Computed values

rhombohedral ScZrZn<sub>17</sub> intermetallic (No. 160) by DFT (r2SCAN) -> number of electrons in occupied 3d states per Sc atom 2.4, mean energy of the filled scandium 3d states measured from the Fermi level -1.68 eV, number of electrons in occupied 4d states per Zr atom 3.9, mean energy of the filled zirconium 4d states measured from the Fermi level -1.96 eV, number of electrons in occupied 3d states per Zn atom 10, mean energy of the filled zinc 3d states measured from the Fermi level -7.98 eV
monoclinic cesium rubidium indium chloride (CsRb<sub>2</sub>InCl<sub>6</sub>) (No. 14) by r²SCAN+rVV10 -> number of electrons in occupied 5p states per Cs atom 6.0, band center ε_5p − E<sub>VBM</sub> of occupied Cs states -6.07 eV, number of electrons in occupied 4p states per Rb atom 6.0, band center ε_4p − E<sub>VBM</sub> of occupied Rb states -8.41 eV, number of electrons in occupied 5s states per In atom 0.8, band center ε_5s − E<sub>VBM</sub> of occupied In states -5.61 eV
monoclinic Sc<sub>4</sub>Ni<sub>3</sub>Pt<sub>2</sub> intermetallic (No. 12) by DFT (r2SCAN) -> number of electrons in occupied 3d states per Sc atom 1.9, mean energy of the filled scandium 3d states measured from the Fermi level -2.50 eV, number of electrons in occupied 3d states per Ni atom 8.9, mean energy of the filled nickel 3d states measured from the Fermi level -1.97 eV, number of electrons in occupied 5d states per Pt atom 9.0, mean energy of the filled platinum 5d states measured from the Fermi level -4.01 eV
monoclinic lithium silver chloride (Li<sub>5</sub>AgCl<sub>6</sub>) (No. 12) by DFT (r2SCAN) -> number of electrons in occupied 4d states per Ag atom 9.9, band center ε_4d − E<sub>VBM</sub> of occupied Ag states -1.68 eV, number of electrons in occupied 3p states per Cl atom 5.7, band center ε_3p − E<sub>VBM</sub> of occupied Cl states -2.71 eV
orthorhombic ordered CoGa<sub>0.25</sub>Al<sub>0.75</sub> (No. 47) by DFT (r2SCAN) -> number of electrons in occupied 3p states per Al atom 2.3, mean energy of the filled aluminum 3p states measured from the Fermi level -4.55 eV
tetragonal YbBi<sub>2</sub>O<sub>4</sub>I (No. 123) by DFT (r2SCAN) -> number of electrons in occupied 5d states per Yb atom 1.1, band center ε_5d − E<sub>VBM</sub> of occupied Yb states -3.63 eV, number of electrons in occupied 4f states per Yb atom 13.1, band center ε_4f − E<sub>VBM</sub> of occupied Yb states -1.71 eV, number of electrons in occupied 6s states per Bi atom 1.7, band center ε_6s − E<sub>VBM</sub> of occupied Bi states -8.65 eV
triclinic C<sub>10</sub>H<sub>8</sub>ClN<sub>3</sub>O<sub>2</sub> (No. 2) by r²SCAN+rVV10 -> number of electrons in occupied 2p states per N atom 3.2, band center ε_2p − E<sub>VBM</sub> of occupied N states -5.20 eV, number of electrons in occupied 3p states per Cl atom 5.1, band center ε_3p − E<sub>VBM</sub> of occupied Cl states -3.64 eV
C16H6N4O4 (P21) by r²SCAN+rVV10 -> number of electrons in occupied 2p states per C atom 2.6, band center ε_2p − E<sub>VBM</sub> of occupied C states -5.00 eV, number of electrons in occupied 1s states per H atom 0.7, band center ε_1s − E<sub>VBM</sub> of occupied H states -5.88 eV, number of electrons in occupied 2p states per O atom 4.3, band center ε_2p − E<sub>VBM</sub> of occupied O states -3.53 eV
tetragonal barium magnesium copper arsenide (BaMgCuAs<sub>2</sub>) (No. 119) by DFT (r2SCAN) -> number of electrons in occupied 4p states per As atom 4.6, mean energy of the filled arsenic 4p states measured from the Fermi level -2.31 eV
Mg4Pd2GeSi (P-6m2) by DFT (r2SCAN) -> number of electrons in occupied 4d states per Pd atom 9.4, mean energy of the filled palladium 4d states measured from the Fermi level -4.40 eV, number of electrons in occupied 4s states per Ge atom 1.6, mean energy of the filled germanium 4s states measured from the Fermi level -9.29 eV, number of electrons in occupied 4p states per Ge atom 3.7, mean energy of the filled germanium 4p states measured from the Fermi level -3.58 eV
monoclinic C<sub>12</sub>H<sub>14</sub>Br<sub>2</sub>I<sub>4</sub>N<sub>2</sub>Pb (No. 14) by r²SCAN+rVV10 -> number of electrons in occupied 2p states per N atom 3.8, band center ε_2p − E<sub>VBM</sub> of occupied N states -9.04 eV, number of electrons in occupied 1s states per H atom 0.6, band center ε_1s − E<sub>VBM</sub> of occupied H states -7.18 eV, number of electrons in occupied 6s states per Pb atom 2.0, band center ε_6s − E<sub>VBM</sub> of occupied Pb states -6.88 eV
orthorhombic Ac<sub>2</sub>IF<sub>5</sub> (No. 71) by DFT (r2SCAN) -> number of electrons in occupied 2p states per F atom 5.4, band center ε_2p − E<sub>VBM</sub> of occupied F states -3.77 eV
monoclinic thallium lead chloride (TlPb<sub>2</sub>Cl<sub>5</sub>) (No. 14) by r²SCAN+rVV10 -> number of electrons in occupied 3p states per Cl atom 5.5, band center ε_3p − E<sub>VBM</sub> of occupied Cl states -1.79 eV
tetragonal palladium zinc arsenide (Pd<sub>6</sub>ZnAs) (No. 123) by DFT (r2SCAN) -> number of electrons in occupied 4p states per As atom 3.2, mean energy of the filled arsenic 4p states measured from the Fermi level -4.90 eV
LaCe2AcN4 (P2/m) by DFT (r2SCAN) -> number of electrons in occupied 4f states per Ce atom 1.0, mean energy of the filled cerium 4f states measured from the Fermi level -1.05 eV, number of electrons in occupied 6d states per Ac atom 1.4, mean energy of the filled actinium 6d states measured from the Fermi level -2.40 eV, number of electrons in occupied 5f states per Ac atom 0.3, mean energy of the filled actinium 5f states measured from the Fermi level -2.52 eV
tetragonal Y<sub>2</sub>ZrCo<sub>2</sub> intermetallic (No. 127) by DFT (r2SCAN) -> number of electrons in occupied 4d states per Y atom 2.1, mean energy of the filled yttrium 4d states measured from the Fermi level -1.72 eV, number of electrons in occupied 4d states per Zr atom 3.1, mean energy of the filled zirconium 4d states measured from the Fermi level -1.62 eV, number of electrons in occupied 3d states per Co atom 7.9, mean energy of the filled cobalt 3d states measured from the Fermi level -1.86 eV